1. Rh<sub>5</sub>PtNi<sub>4</sub> [P3m1, No. 156], under uniaxial strain of -1.2% in the [0001] direction: HSE06 hybrid DFT (remark: doubtful) axial stress under uniaxial loading (tensile positive) -2.576 GPa